{"formula": "rocksalt indium nitride", "sg": "Fm-3m", "xc": "DFT-LDA", "unit cell volume (8 atoms) [Å³]": 99.21}
{"formula": "trigonal MgHg3Se2Te2", "sg": "P3m1", "xc": "PET-OMat-S (machine-learned potential)", "unit cell volume [Å³]": 266.0, "number of formula units Z": 1}
{"formula": "In4Al3P5Bi2", "sg": "R3m", "xc": "DFT (PBEsol)", "unit cell volume (hexagonal axes) [Å³]": 884.2, "number of formula units Z": 3}
{"formula": "Hf2TiTaSi4", "sg": "Pmm2", "xc": "DFT (PBEsol)", "cell volume (8 atoms) [Å³]": 127.4}
{"formula": "trigonal In2PBi", "sg": "P3m1", "xc": "MACE-MPA-0 (machine-learned potential)", "unit cell volume [Å³]": 259.6, "number of atoms in the cell": 8, "volume per atom [Å³]": 32.46}
{"formula": "BaAu2Po2", "sg": "Imm2", "xc": "r2SCAN+rVV10", "volume of the unit cell [Å³]": 370.5, "number of atoms in the cell": 10, "volume per atom [Å³]": 37.05}
{"formula": "rhombohedral Al2NP", "sg": "R3m", "xc": "PET-OMat-S (machine-learned potential)", "unit-cell volume (hexagonal axes, 12 atoms) [Å³]": 182.6}
{"formula": "orthorhombic NbCu2 intermetallic", "sg": "Immm", "xc": "PET-OMat-S (machine-learned potential)", "remark": "doubtful: it relaxed to a cell whose proportions differ from the given one's by over 8%", "unit cell volume [Å³]": 84.14, "number of atoms in the cell": 6}
{"formula": "monoclinic Pb3SeSI2", "sg": "Cm", "xc": "r2SCAN meta-GGA", "unit cell volume [Å³]": 511.0, "number of atoms in the cell": 14}
{"formula": "rhombohedral niobium sulfide Nb2S5", "sg": "R-3m", "xc": "r2SCAN+rVV10", "volume of the unit cell (hexagonal axes, Z = 3) [Å³]": 401.3}
{"formula": "Pb2CdSn2S5", "sg": "R3m", "xc": "SevenNet-0 (machine-learned potential)", "unit cell volume (hexagonal axes) [Å³]": 755.0, "number of atoms in the cell": 30, "volume per atom [Å³]": 25.17}
{"formula": "orthorhombic Hf2Pt2GaBi intermetallic", "sg": "Pmn2_1", "xc": "DFT (PBEsol)", "cell volume V [Å³]": 247.9, "number of atoms in the cell": 12, "volume per atom [Å³]": 20.66}